Simulation summary

compound & symmetry & system & method & remark & result \\
\hline
TiLaO$_{2}$N & No. 24 & - & r2SCAN & - & calculated E$_{g}$ (direct) 1.64 eV \\
Sc$_{4}$TeS$_{2}$ & No. 63 & - & r2SCAN & - & calculated E$_{g}$^SOC 0.00 eV \\
MoZrScO$_{6}$ & No. 102 & - & r2SCAN+U & - & maximum phonon frequency 805 cm-1; average phonon frequency 362 cm-1; Debye temperature from the first moment of the phonon density of states 694 K; width of the largest phonon bandgap 69 cm-1; zero-point energy 67.2 meV/atom; isochoric specific heat capacity (298 K) 0.523 J/g·K \\
Mg4NbPd5 & P4/mmm & - & r2SCAN & - & ω$_{p}$ 5.19 eV; RMS Fermi velocity 6.79 ×10⁵ m/s; ρλ 13.3 ×10⁻¹⁶ Ω m²; minimum plasma frequency 5.06 eV; plasma frequency along the direction where it is highest 5.46 eV; resistivity–mean free path product along the best axis 13.0 ×10⁻¹⁶ Ω m² \\
wolframite InTaO4 & P2/c & In vacancy, in the growth that favours it most & r2SCAN with HSE06 band edges & further charges may be stable & energy of formation for net charge +2 with the electron chemical potential at the VBM 3.33 eV; energy of formation for net charge +1 with the electron chemical potential at the VBM 4.61 eV; energy of formation for net charge 0 with the electron chemical potential at the VBM 6.26 eV; energy of formation for net charge -1 with the electron chemical potential at the VBM 7.70 eV; energy of formation for net charge -3 with the electron chemical potential at the VBM 10.78 eV \\
Ni5S8 & F-43m & - & r2SCAN & - & Im ε$_{inter}$ at ħω = 3 eV 10; Im ε$_{inter}$ at ħω = 5 eV 4.5 \\
zinc-blende ZnS & - & migration of the ruthenium interstitial, q=0, unpaired electrons: 2 & HSE06 & - & E$_{mig}$ for 3D diffusion 0.70 eV \\
PuU$_{3}$K$_{4}$S$_{8}$ & No. 166 & - & r2SCAN+rVV10 & - & μ_0M_s 0.38 T \\
Li$_{2}$SiTe$_{3}$ & No. 44 & - & r2SCAN & - & heat of formation -0.63 eV/atom \\
InCsAs$_{4}$ & No. 5 & - & r2SCAN+rVV10 & - & heat of formation -0.38 eV/atom \\
Al$_{2}$Ni$_{9}$Ta & No. 123 & - & r2SCAN & - & 11 component of the elastic stiffness tensor in Voigt notation 309 GPa; 12 component of the elastic stiffness tensor in Voigt notation 168 GPa; 13 component of the elastic stiffness tensor in Voigt notation 174 GPa; 33 component of the elastic stiffness tensor in Voigt notation 293 GPa; 44 component of the elastic stiffness tensor in Voigt notation 151 GPa; 66 component of the elastic stiffness tensor in Voigt notation 142 GPa \\
Co$_{2}$NiTe$_{6}$ & No. 162 & - & r2SCAN+rVV10 & - & ε$_{1}$ at 633 nm 0.76; dielectric loss factor ε″ at 633 nm wavelength 21 \\